We ran DFT-r2SCAN on Sn2CaLi2Te4 [R-3m] and found that its magnetic moment per formula unit is 0.00 μB.
When Ca2BaP2 [P-3m1] is calculated with r2SCAN+rVV10, the net moment is 0.00 μB per formula unit.
We ran DFT (LDA) on CrFI2 [Immm] (remark: another spin order may be lower) and found that its total spin moment is 3.0 μB per formula unit.
We ran DFT-PBEsol on In2Rh3P [P4132] and found that its net moment per formula unit is 0.00 μB.
When PdMo [P4/nmm] is calculated with DFT-PBEsol, the net moment per formula unit is 0.00 μB.
When VNb2O4 [Cm] is calculated with r2SCAN+U, the magnetic moment per formula unit is 0.00 μB.
When UCs4O5 [I4/m] is calculated with DFT-r2SCAN, the magnetic moment per formula unit is 0.00 μB.
We ran DFT-r2SCAN on TiPbLiH6 [F-43m] (remark: another spin order may be lower) and found that its total magnetic moment per formula unit is 0.80 μB.